GaMo4S8 [R3m] | r²SCAN | stiffness matrix element C11: 178 GPa | stiffness matrix element C12: 62.5 GPa | stiffness matrix element C13: 53.8 GPa | stiffness matrix element C33: 183 GPa | stiffness matrix element C44: 50.0 GPa | stiffness matrix element C14: 4.3 GPa
Au₃YSi₂ [C2/m, #12] | r²SCAN (remark: elastically unstable) | stiffness matrix element C11: 146 GPa | stiffness matrix element C12: 52.3 GPa | stiffness matrix element C13: 80.7 GPa | stiffness matrix element C22: 134 GPa | stiffness matrix element C23: 62.4 GPa | stiffness matrix element C33: 117 GPa
AuKI₃ [P2₁/c, #14] | r2SCAN+rVV10 | stiffness matrix element C11: 18.9 GPa | stiffness matrix element C12: 13.8 GPa | stiffness matrix element C13: 6.5 GPa | stiffness matrix element C22: 20.4 GPa | stiffness matrix element C23: 7.2 GPa | stiffness matrix element C33: 33.9 GPa
IrSrBa₃ [Cc, #9] | r2SCAN+rVV10 | stiffness matrix element C46: 0.8 GPa
ZnNiOS [P63mc] | r²SCAN | stiffness matrix element C11: 172 GPa | stiffness matrix element C12: 74.4 GPa | stiffness matrix element C13: 77.8 GPa | stiffness matrix element C33: 227 GPa | stiffness matrix element C44: 35.2 GPa
Zn₈Nb₃Hf [P3m1, #156] | r²SCAN | stiffness matrix element C11: 253 GPa | stiffness matrix element C12: 78.6 GPa | stiffness matrix element C13: 96.4 GPa | stiffness matrix element C33: 244 GPa | stiffness matrix element C44: 87.5 GPa | stiffness matrix element C14: -1.0 GPa
Ni₅EuAs₃ [Cmcm, #63] | r²SCAN | stiffness matrix element C44: 39.6 GPa | stiffness matrix element C55: 70.4 GPa | stiffness matrix element C66: 47.3 GPa
PdLaCaSi₂ [C2/m, #12] | r²SCAN | stiffness matrix element C44: 48.8 GPa | stiffness matrix element C55: 47.6 GPa | stiffness matrix element C66: 38.2 GPa | stiffness matrix element C15: -6.1 GPa | stiffness matrix element C25: 0.7 GPa | stiffness matrix element C35: -11.0 GPa
MgAlO₅P [P2₁/c, #14] | r²SCAN | stiffness matrix element C44: 59.1 GPa | stiffness matrix element C55: 35.9 GPa | stiffness matrix element C66: 56.9 GPa | stiffness matrix element C15: -12.6 GPa | stiffness matrix element C25: 3.3 GPa | stiffness matrix element C35: -5.3 GPa
NiCo₂Y₂B₆ [Cmmm, #65] | r²SCAN | stiffness matrix element C11: 378 GPa | stiffness matrix element C12: 122 GPa | stiffness matrix element C13: 124 GPa | stiffness matrix element C22: 415 GPa | stiffness matrix element C23: 90.9 GPa | stiffness matrix element C33: 389 GPa
Pt₃Ir₃Zr₂ [Pmmm, #47] | r²SCAN | stiffness matrix element C44: 176 GPa | stiffness matrix element C55: 169 GPa | stiffness matrix element C66: 176 GPa
Cu2WO5 [C2/m] | r²SCAN | stiffness matrix element C44: 16.2 GPa | stiffness matrix element C55: 48.6 GPa | stiffness matrix element C66: 24.0 GPa | stiffness matrix element C15: 26.1 GPa | stiffness matrix element C25: 25.4 GPa | stiffness matrix element C35: 55.8 GPa
Pd₈La₂B [Amm2, #38] | r²SCAN | stiffness matrix element C11: 208 GPa | stiffness matrix element C12: 112 GPa | stiffness matrix element C13: 85.4 GPa | stiffness matrix element C22: 159 GPa | stiffness matrix element C23: 123 GPa | stiffness matrix element C33: 171 GPa
ZrHf₄N₅ [I4/m, #87] | r²SCAN | stiffness matrix element C11: 550 GPa | stiffness matrix element C12: 162 GPa | stiffness matrix element C13: 121 GPa | stiffness matrix element C33: 601 GPa | stiffness matrix element C44: 126 GPa | stiffness matrix element C66: 159 GPa
AuRuP₂O₈ [P-1, #2] | r²SCAN | stiffness matrix element C24: -25.1 GPa | stiffness matrix element C25: -16.8 GPa | stiffness matrix element C26: -9.4 GPa | stiffness matrix element C34: -20.9 GPa | stiffness matrix element C35: -32.5 GPa | stiffness matrix element C36: -5.1 GPa
V₂ZrSe₄ [Cm, #8] | r2SCAN and PBEsol+U | stiffness matrix element C11: 118 GPa | stiffness matrix element C12: 32.9 GPa | stiffness matrix element C13: 39.5 GPa | stiffness matrix element C22: 119 GPa | stiffness matrix element C23: 40.1 GPa | stiffness matrix element C33: 122 GPa